DFT results

compound	space group	functional	entropy of lattice vibrations at 50 K [J/(mol K)]	entropy of lattice vibrations at 100 K [J/(mol K)]	entropy of lattice vibrations at 200 K [J/(mol K)]	entropy of lattice vibrations at 298 K [J/(mol K)]	entropy of lattice vibrations at 600 K [J/(mol K)]	entropy of lattice vibrations at 1000 K [J/(mol K)]	observed
alpha-BP3N6	-	DFT (r2SCAN)	1	9	42	81	194	303	-
Pd5La	P6/mmm, No. 191	DFT (r2SCAN)	43.2	107.4	196.2	252.6	355.2	431.4	-
Ni3As2O8	P-1, No. 2	r2SCAN+U	12	53	151	235	424	580	-
columbite-type V2MgO6	Pbcn, No. 60	DFT (r2SCAN)	3.6	23.4	81.9	137.7	267.3	374.4	V2MgO6 (C2/m): standard entropy = 160.7 J/(mol K) (298 K)
AlNiSm3S7	P63, No. 173	DFT (r2SCAN)	36	114	257	360	558	708	-
Rb2Pt3S4	Fmmm	r2SCAN+rVV10	62.1	138.6	253.8	333.9	484.2	596.7	-
IrSe2F	R3m, No. 160	r2SCAN+rVV10	14.4	42.4	91.2	126.0	192.0	242.0	-
MgMo2O10P2	P-1, No. 2	r2SCAN+U	10	48	146	232	436	612	-